First-principles data

We ran r2SCAN on Zr3PtB3 (Cm) (no spin) and found that its cell volume per atom is 14.0 Å3/atom.